Calculated properties

Task: estimate the HSE06 result for LiAg3Cl4 (space group I-42m).
Answer: unit cell volume 411.4 Å³, number of formula units Z 2 and volume per atom 25.71 Å³

Task: estimate the WC result for CuPdO2 (space group R-3m).
Answer: conventional cell volume (hexagonal axes, 12 atoms) 131.8 Å³ and volume per atom 10.98 Å³

Q: What does HSE06 give for RuLaSi2 (space group Cmcm)?
A: The unit cell volume (16 atoms) is 303.3 Å³.

Q: What does r²SCAN give for PtRuMnHf (space group F-43m)?
A: The cell volume V is 255.7 Å³, the number of atoms in the cell is 16 and the volume per atom is 15.98 Å³.

Task: estimate the r²SCAN result for Y4Rh12Si (space group Im-3m).
Answer: unit cell volume (34 atoms) 552.5 Å³

Task: estimate the r²SCAN result for Bi4CsF13 (space group I-4).
Answer: volume of the unit cell 566.3 Å³, number of atoms in the cell 36 and volume per atom 15.73 Å³

Task: estimate the MACE-MPA-0 (machine-learned potential) result for Cd2ZnCo2La4 (space group Pm).
Answer: unit-cell volume (9 atoms) 227.8 Å³

Task: estimate the r²SCAN+U result for V4O7F5 (space group P1).
Answer: cell volume V (16 atoms) 197.8 Å³

Q: What does SevenNet-l3i5 (machine-learned potential) give for Ta2LiRbO6 (space group R32)?
A: The unit-cell volume (hexagonal axes) is 384.5 Å³ and the number of atoms in the cell is 30.

Q: What does PET-OMat-S (machine-learned potential) give for Ni3PdPt4Pb4 (space group I4mm)?
A: The volume of the unit cell (24 atoms) is 438.3 Å³ and the volume per atom is 18.26 Å³.

Task: estimate the GFN1-xTB (tight binding) result for Nb2WMoSe8 (space group Pmm2).
Answer: volume of the unit cell 222.3 Å³ and number of formula units Z 1

Task: estimate the r²SCAN result for CaNi2Si2 (space group I4/mmm).
Answer: unit cell volume 151.4 Å³ and number of formula units Z 2

Q: What does PBEsol give for In4SeS (space group C2/m)?
A: The unit cell volume is 592.3 Å³ and the number of formula units Z is 4.

Task: estimate the MACE-MPA-0 (machine-learned potential) result for WV (space group P4/nmm).
Answer: cell volume V (Z = 2) 59.51 Å³

Task: estimate the PET-OMAD-S (machine-learned potential) result for NiMgO3 (space group R-3).
Answer: cell volume V (hexagonal axes) 279.8 Å³ and number of atoms in the cell 30

Task: estimate the SCAN result for Ga4InP5 (space group R3m).
Answer: unit cell volume (hexagonal axes, 30 atoms) 636.6 Å³ and volume per atom 21.22 Å³

Task: estimate the r²SCAN result for CoMn2B2 (space group Cmmm).
Answer: unit-cell volume (Z = 2) 91.72 Å³ and volume per atom 9.172 Å³

Task: estimate the r²SCAN result for Li2Al2SeS3 (space group C2).
Answer: unit-cell volume 329.6 Å³ and number of atoms in the cell 16

Task: estimate the r²SCAN result for Co2MgCa2 (space group Immm) (remark: doubtful: it relaxed to a cell whose proportions differ from the given one's by over 8%).
Answer: conventional cell volume (Z = 2) 217.7 Å³

Task: estimate the PBEsol result for D022-MgAl3 (space group I4/mmm).
Answer: volume of the unit cell 139.7 Å³, number of formula units Z 2 and volume per atom 17.46 Å³

Task: estimate the optB86b-vdW result for AlGaPSe (space group R-3m).
Answer: cell volume (hexagonal axes) 546.5 Å³, number of atoms in the cell 24 and volume per atom 22.77 Å³

Q: What does PBEsol give for AlCu4 (space group P21/m)?
A: The unit-cell volume (Z = 2) is 118.1 Å³.

Q: What does PET-MAD-S 1.6 (machine-learned potential) give for Sn5ZnSe6 (space group Cmm2)?
A: The volume of the unit cell (Z = 2) is 658.1 Å³.

Task: estimate the PBEsol result for In3AlBi4 (space group P3m1).
Answer: unit cell volume 291.0 Å³ and number of formula units Z 1

Task: estimate the SevenNet-0+D3(BJ) (machine-learned potential) result for BiSb3SeTe5 (space group Cm).
Answer: unit-cell volume 620.9 Å³ and number of atoms in the cell 20

Task: estimate the SevenNet-0+D3(BJ) (machine-learned potential) result for InAl3Sc4O12 (space group P-1).
Answer: unit cell volume (20 atoms) 200.8 Å³ and volume per atom 10.04 Å³

Q: What does PET-MAD-S 1.6 (machine-learned potential) give for RaInO6I (space group P312)?
A: The cell volume V is 149.8 Å³ and the number of formula units Z is 1.

Task: estimate the PET-OMat-S (machine-learned potential) result for Al4Pt2RhCu (space group P4mm).
Answer: volume of the unit cell (8 atoms) 113.0 Å³

Task: estimate the MACE-MPA-0 (machine-learned potential) result for NiPdGe2 (space group Pmn21).
Answer: unit cell volume 121.2 Å³ and number of atoms in the cell 8

Task: estimate the r²SCAN result for FeAsSe (space group Pmn21).
Answer: unit-cell volume (6 atoms) 97.62 Å³

Q: What does r²SCAN give for NaCs3S2 (space group P-4m2)?
A: The unit-cell volume (6 atoms) is 245.3 Å³.

Q: What does LDA give for Cu3Mg2S4Te (space group R3m)?
A: The unit-cell volume (hexagonal axes) is 604.6 Å³ and the number of formula units Z is 3.